Calculated properties

With r²SCAN, we obtain for Ca2Pd5Zn2Ga (P4/mbm) an abs. cross section per particle volume (small sphere in water, 400–700 nm) of 23 μm²/μm³ and an abs. cross section per particle volume (small sphere in water, 700–1350 nm) of 4.4 μm²/μm³.
With r²SCAN, we obtain for Y2ZrIr3 (P63/mmc) an abs. cross section per particle volume (small sphere in water, 400–700 nm) of 13 μm²/μm³ and an abs. cross section per particle volume (small sphere in water, 700–1350 nm) of 4.5 μm²/μm³.
With r²SCAN, we obtain for UB12 (Fm-3m) an abs. cross section per particle volume (small sphere in water, 400–700 nm) of 11 μm²/μm³ and an abs. cross section per particle volume (small sphere in water, 700–1350 nm) of 6.5 μm²/μm³.
Calculations on ErNiGa4 (Cmcm) with r²SCAN yield an abs. cross section per particle volume (small sphere in water, 400–700 nm) of 12 μm²/μm³ and an abs. cross section per particle volume (small sphere in water, 700–1350 nm) of 4.0 μm²/μm³.
Calculations on FeCoAlSi (F-43m) with r²SCAN yield an abs. cross section per particle volume (small sphere in water, 400–700 nm) of 15 μm²/μm³ and an abs. cross section per particle volume (small sphere in water, 700–1350 nm) of 5.9 μm²/μm³.
With r²SCAN, we obtain for CaLa2YRh (P4/mmm) an abs. cross section per particle volume (small sphere in water, 400–700 nm) of 25 μm²/μm³ and an abs. cross section per particle volume (small sphere in water, 700–1350 nm) of 7.2 μm²/μm³.
With r²SCAN, we obtain for Mg6Pd2Ag (P-3m1) an abs. cross section per particle volume (small sphere in water, 400–700 nm) of 21 μm²/μm³ and an abs. cross section per particle volume (small sphere in water, 700–1350 nm) of 3.8 μm²/μm³.
With r²SCAN, we obtain for LaAuGe (P63mc) an abs. cross section per particle volume (small sphere in water, 400–700 nm) of 16 μm²/μm³ and an abs. cross section per particle volume (small sphere in water, 700–1350 nm) of 3.3 μm²/μm³.
With r2SCAN+rVV10, we obtain for Ag2AuSbSe4 (I-4) an abs. cross section per particle volume (small sphere in water, 400–700 nm) of 10 μm²/μm³ and an abs. cross section per particle volume (small sphere in water, 700–1350 nm) of 7.4 μm²/μm³.
Calculations on Pt6Zn5Al (Immm) with r²SCAN yield an abs. cross section per particle volume (small sphere in water, 400–700 nm) of 20 μm²/μm³ and an abs. cross section per particle volume (small sphere in water, 700–1350 nm) of 5.8 μm²/μm³.
Calculations on Y2InC (R-3m) with r²SCAN yield an abs. cross section per particle volume (small sphere in water, 400–700 nm) of 21 μm²/μm³ and an abs. cross section per particle volume (small sphere in water, 700–1350 nm) of 6.9 μm²/μm³.
Calculations on Y2Rh3PdGa4 (P-4m2) with r²SCAN yield an abs. cross section per particle volume (small sphere in water, 400–700 nm) of 21 μm²/μm³ and an abs. cross section per particle volume (small sphere in water, 700–1350 nm) of 5.3 μm²/μm³.
Calculations on Sr2Ir2O7 (Fd-3m) with r²SCAN yield an abs. cross section per particle volume (small sphere in water, 400–700 nm) of 12 μm²/μm³ and an abs. cross section per particle volume (small sphere in water, 700–1350 nm) of 32 μm²/μm³.
With r²SCAN, we obtain for SrZrZn4 (P6/mmm) an abs. cross section per particle volume (small sphere in water, 400–700 nm) of 17 μm²/μm³ and an abs. cross section per particle volume (small sphere in water, 700–1350 nm) of 5.6 μm²/μm³.
Calculations on Zr2Cu7 (C2/m) with r²SCAN yield an abs. cross section per particle volume (small sphere in water, 400–700 nm) of 17 μm²/μm³ and an abs. cross section per particle volume (small sphere in water, 700–1350 nm) of 4.2 μm²/μm³.
Calculations on Sr2Cu3Ge (Fmmm) with r²SCAN yield an abs. cross section per particle volume (small sphere in water, 400–700 nm) of 31 μm²/μm³ and an abs. cross section per particle volume (small sphere in water, 700–1350 nm) of 4.5 μm²/μm³.
With r²SCAN, we obtain for TiRuRhSb (I-4m2) an abs. cross section per particle volume (small sphere in water, 400–700 nm) of 7.0 μm²/μm³ and an abs. cross section per particle volume (small sphere in water, 700–1350 nm) of 3.0 μm²/μm³.
With r²SCAN, we obtain for YAsSe (Pnma) an abs. cross section per particle volume (small sphere in water, 400–700 nm) of 13 μm²/μm³ and an abs. cross section per particle volume (small sphere in water, 700–1350 nm) of 3.3 μm²/μm³.
With r²SCAN, we obtain for Y4InSnC2 (P-6m2) an abs. cross section per particle volume (small sphere in water, 400–700 nm) of 25 μm²/μm³ and an abs. cross section per particle volume (small sphere in water, 700–1350 nm) of 5.7 μm²/μm³.
With r²SCAN, we obtain for ScPd2Si (Pnma) an abs. cross section per particle volume (small sphere in water, 400–700 nm) of 15 μm²/μm³ and an abs. cross section per particle volume (small sphere in water, 700–1350 nm) of 5.1 μm²/μm³.
Calculations on Cu15Si4-type Li15Ge4 with r²SCAN yield an abs. cross section per particle volume (small sphere in water, 400–700 nm) of 17 μm²/μm³ and an abs. cross section per particle volume (small sphere in water, 700–1350 nm) of 5.8 μm²/μm³.
With r²SCAN, we obtain for AlTa7N8 (Fm-3m) an abs. cross section per particle volume (small sphere in water, 400–700 nm) of 16 μm²/μm³ and an abs. cross section per particle volume (small sphere in water, 700–1350 nm) of 1.6 μm²/μm³.
Calculations on PdPt4InGe (P4/mmm) with r²SCAN yield an abs. cross section per particle volume (small sphere in water, 400–700 nm) of 14 μm²/μm³ and an abs. cross section per particle volume (small sphere in water, 700–1350 nm) of 3.9 μm²/μm³.
With r²SCAN, we obtain for Ca2Ga3Al2 (C2/m) an abs. cross section per particle volume (small sphere in water, 400–700 nm) of 11 μm²/μm³ and an abs. cross section per particle volume (small sphere in water, 700–1350 nm) of 4.0 μm²/μm³.